DFT results

Within r2SCAN+rVV10, Tl3BaCl5 (I4/mmm) is found to have an energy above the lowest-energy combination of other phases of 35 meV atom⁻¹.
Within r2SCAN+rVV10, triclinic RbW₄S₈ (P-1, triclinic) is found to have an energy above the lowest-energy combination of other phases of 44 meV atom⁻¹ and an atomization energy per atom of 5.45 eV/atom.
Within r2SCAN+rVV10, Li2ZnCl4 (Pmn21) is found to have an energy above the lowest-energy combination of other phases of 20 meV atom⁻¹.
TiCuGa2 (P4/mmm) was studied in r2SCAN+rVV10, where its energy above the lowest-energy combination of other phases equals -31 meV atom⁻¹ and its electronic density of states at the Fermi level N(E_F) equals 0.38 per eV per atom.